DFT results

crystal; space group; system; method; remark; result
lithium scandium diphosphate (LiScP2O7); P21; -; DFT-r2SCAN; signs depend on the cell's orientation; "lattice-mediated part of the Pockels coefficient r22 1.45 pm/V; lattice-mediated part of the Pockels coefficient r32 1.00 pm/V; lattice-mediated part of the Pockels coefficient r43 0.57 pm/V; lattice-mediated part of the Pockels coefficient r61 -0.32 pm/V; lattice-mediated part of the Pockels coefficient r63 -0.34 pm/V; lattice-mediated part of the Pockels coefficient r52 -0.19 pm/V"
diamond-cubic germanium; Fd-3m; pair made of a substitutional N dopant and a substitutional Si dopant (NGe–SiGe); DFT-HSE06; -; "total magnetisation (charge state +1) 0 μB; total magnetisation (charge state 0) 1 μB; total magnetisation (charge state -1) 0 μB"
triclinic nickel(II) metavanadate(110) surface; -; outermost layer O, subsurface half a layer of O, O, V and V2O2, from the bulk band edges; r2SCAN+U; -; surface ionization potential 8.47 eV
cobalt platinum iridium oxide (CoPtIrO6); P-31c; -; DFT-HSE06; -; "largest sphere-integrated Co moment magnitude 2.58 μB; largest sphere-integrated Ir moment magnitude 1.08 μB; largest sphere-integrated O moment magnitude 0.17 μB"
PdBi2/monolayer PtSe2 contact; -; -; r2SCAN+rVV10; -; "work of adhesion W_adh for rigid separation 0.413 J m⁻²; interlayer spacing at the contact 3.18 Å; contact work function 3.83 eV; vacuum level with the sheet relative to that without it 0.852 eV"
YbAu2 intermetallic; I4/mmm; -; DFT-r2SCAN; -; bulk modulus 87 GPa
V2In intermetallic; I4/mmm; -; DFT-r2SCAN; -; "D_calc 7.556 g/cc; ⟨dNN⟩ 2.625 Å; lattice parameter a 3.184 Å; lattice constant c 9.393 Å; average of the 14 shortest interatomic distances from the In site 2.973 Å"
F1 Mo1 O4 Tm1; C2/m; N incorporated on the O sublattice (NO), site 8j at 0.21 0.31 0.16; r2SCAN with HSE06 band edges; -; "unpaired-spin count for q = +2 1; unpaired-spin count for q = +1 0.00; unpaired-spin count for q = 0 1; unpaired-spin count for q = -1 0.00"